First-principles data

LiNiO6Cl [P312] by PBE => unit cell volume (9 atoms) 89.72 Å³
CoP3 [Im-3] by OFR2 => unit cell volume (32 atoms) 453.8 Å³, volume per atom 14.18 Å³
YInSn [Cmcm] by r²SCAN => volume of the unit cell 312.8 Å³, number of atoms in the cell 12
LaRu2Cd2B [P4/mmm] by PBEsol => unit cell volume (Z = 1) 107.5 Å³, volume per atom 17.91 Å³
La3BiO2 [I4/mmm] by r²SCAN => cell volume (12 atoms) 287.4 Å³
ordered ZnSe0.5Te0.5 [R3m] by PBEsol => cell volume V (hexagonal axes, 12 atoms) 301.2 Å³
MgH2F4 [Fdd2] by r²SCAN => cell volume V 546.6 Å³, number of formula units Z 8
LaCoH6 [R-3m] by LDA => conventional cell volume (hexagonal axes, Z = 3) 188.2 Å³, volume per atom 7.843 Å³
3R-tantalum disulfide by LDA => volume of the conventional unit cell (hexagonal axes, Z = 3) 163.2 Å³
ordered Zn0.375Cd0.625Se0.5Te0.5 [Cm] by PET-OMat-S (machine-learned potential) => unit cell volume 977.0 Å³, number of atoms in the cell 32
Na2ZnGe2Se6 [I4/mcm] by r2SCAN+D4 => unit cell volume 1132 Å³, number of formula units Z 4
lithium tantalate (LiTaO3) [Pm-3m] by r²SCAN => conventional cell volume 60.69 Å³, number of formula units Z 1
ordered Cs0.25Rb0.25K0.5H [I4/mmm] by r2SCAN+rVV10 => volume of the unit cell 415.4 Å³, number of atoms in the cell 16
Cs2PbGeI6 [Fm-3m] by PBEsol => cell volume (40 atoms) 1763 Å³
MgCu2GeTe4 [Amm2] by PET-OMat-S (machine-learned potential) => unit cell volume (16 atoms) 470.2 Å³
ZnAlSbTe [Pmn21] by r2SCAN+rVV10 => volume of the conventional unit cell (8 atoms) 229.3 Å³
ZrRuTe4 [P21/m] by r²SCAN => unit cell volume (12 atoms) 339.1 Å³, volume per atom 28.26 Å³
Ti3CdH [Pm-3m] by r²SCAN => cell volume V (Z = 1) 71.15 Å³, volume per atom 14.23 Å³
Ti4Ag [I4/mmm] by r2SCAN+D3(BJ) => volume of the conventional unit cell (10 atoms) 167.8 Å³
PdAu4Ag3 [I4/mmm] by EAM (force field) => cell volume (Z = 2) 264.2 Å³
zirconium ditelluride (ZrTe2) [P-3m1] by PBE+D3(BJ) => cell volume V 85.21 Å³, number of formula units Z 1
CsKPdICl3 [Pm] by HSE06 => cell volume 259.5 Å³, number of atoms in the cell 7
α-magnesium bismuthide [P-3m1] by LDA => conventional cell volume (5 atoms) 136.4 Å³, volume per atom 27.28 Å³
PbZn31O16S16 [C2] by r2SCANh => unit cell volume (128 atoms) 1976 Å³, volume per atom 15.44 Å³